Calculated properties

Q: What does r2SCAN give for Rh2B (rhodium boride) in #62?
A: The superconducting pairing gap is 0.29 meV, the relative width of the superconducting gap distribution is 41 %, the London magnetic penetration depth is 75 nm, the SC coherence length (ξ) is 120 nm, the electronic heat capacity coefficient renormalised by electron-phonon coupling is 7.7 mJ/(K² mol of formula units) and the density of states at the Fermi level for both spins is 0.70 per eV per atom.